Calculated properties

Cu6MoO8 (space group Pm-3, cubic) | DFT-HSE06 | cell volume: 161.5 Å³ | number of atoms in the cell: 15
LiVP (space group P4/nmm) | DFT-PBEsol | unit cell volume (Z = 2): 84.42 Å³
Mg2CdZn2S5 (space group R3m, rhombohedral) | PET-OMat-S (machine-learned potential) | conventional cell volume (hexagonal axes): 675.2 Å³ | number of atoms in the cell: 30
NaSnB6 (space group Cmce, orthorhombic) | DFT-r2SCAN | volume of the unit cell (Z = 8): 684.8 Å³
Hg4MnTe4S (space group I-4) | r²SCAN+rVV10 | conventional cell volume: 638.0 Å³ | number of formula units Z: 2
In2Al4P3As3 (space group Cm, monoclinic) | PET-OMAD-S+D3(BJ) (machine-learned potential) | conventional cell volume (24 atoms): 541.3 Å³ | volume per atom: 22.55 Å³
In3Al2N3P2 (space group Cm, monoclinic) | DFT-PBEsol | unit cell volume (Z = 2): 331.6 Å³
Rb2PdSe2 (space group Immm, orthorhombic) | DFT-r2SCAN | unit cell volume (10 atoms): 296.5 Å³